Computed values

AlTaO4 [Cmmm]
functional: optB88-vdW
cell volume V: 127.1 Å³
number of formula units Z: 2

Zr6PtBi2 [P-62m, No. 189]
functional: r2SCAN
cell volume: 205.0 Å³
number of formula units Z: 1
volume per atom: 22.78 Å³